Computed values

[DFT-HSE06] tetragonal Al2BSb3 (No. 119): volume of the conventional unit cell (12 atoms) = 303.7 Å³, volume per atom = 25.30 Å³
[MACE-MPA-0+D3(BJ) (machine-learned potential)] monoclinic Cs2PbZn2S4 (No. 12): unit cell volume = 495.1 Å³, number of formula units Z = 2, volume per atom = 27.50 Å³
[HISS] orthorhombic ZrNb (No. 25): cell volume (8 atoms) = 164.5 Å³
[DFT-PBE] tetragonal MnO (No. 131) (remark: not the ground state): volume of the conventional unit cell = 46.75 Å³, number of formula units Z = 2
[DFT-PBE] NaInTe2 (I4/mcm): volume of the unit cell = 515.4 Å³, number of atoms in the cell = 16
[DFT-r2SCAN] cubic PaIr3Be (No. 221): conventional cell volume (5 atoms) = 77.25 Å³
[MACE-MPA-0 (machine-learned potential)] orthorhombic ThCoGa4 (No. 63): volume of the unit cell = 428.7 Å³, number of formula units Z = 4
[DFT-PBEsol] orthorhombic FeCoSi (No. 62): unit-cell volume (Z = 4) = 125.5 Å³
[PET-OMat-S (machine-learned potential)] monoclinic NiCuAl2 (No. 8): volume of the conventional unit cell = 102.0 Å³, number of atoms in the cell = 8
[DFT-r2SCAN] TbNbO4 (C2/m): volume of the unit cell = 370.1 Å³, number of atoms in the cell = 24
[WC] cubic Pd6Ag2B (No. 225): unit cell volume = 520.8 Å³, number of atoms in the cell = 36
[PET-OMat-S+D3(BJ) (machine-learned potential)] orthorhombic HgZn2TeSe2 (No. 44): unit-cell volume = 319.0 Å³, number of atoms in the cell = 12, volume per atom = 26.59 Å³